First-principles data

r2SCAN and r2SCAN+rVV10 gives GeTaF7 [P21] a largest Pockels coefficient of 8.06 pm/V, a largest n3r of 36.0 pm/V and a largest n3r over the permittivity along the field of 2.92 pm/V.
DFT (r2SCAN) predicts that Nowotny–Juza lithium zinc arsenide has a largest Pockels coefficient of 6.50 pm/V, a largest n3r of 213 pm/V, a largest n3r over the permittivity along the field of 13.4 pm/V and a refractive index of 3.198.
DFT (r2SCAN) gives α-lithium amide [I-4] a largest Pockels coefficient of 0.83 pm/V, a largest n3r of 3.47 pm/V and a largest n3r over the permittivity along the field of 0.58 pm/V.
r2SCAN and r2SCAN+U gives Mg2Mo3O8 [P63mc] a largest Pockels coefficient of 3.16 pm/V, a largest n3r of 36.2 pm/V and a largest n3r over the permittivity along the field of 3.60 pm/V.
r2SCAN and r2SCAN+rVV10 gives Ga2BaSe4 [I422] a largest Pockels coefficient of 0.27 pm/V, a largest n3r of 3.68 pm/V and a largest n3r over the permittivity along the field of 0.44 pm/V.
DFT (r2SCAN) predicts that GaCo4CuS8 [F-43m] has a largest Pockels coefficient of 0.80 pm/V, a largest n3r of 41.9 pm/V, a largest n3r over the permittivity along the field of 2.86 pm/V and a refractive index of 3.743.
DFT (r2SCAN) gives La2GeWO8 [I-4] a largest Pockels coefficient of 4.66 pm/V, a largest n3r of 39.4 pm/V and a largest n3r over the permittivity along the field of 2.39 pm/V.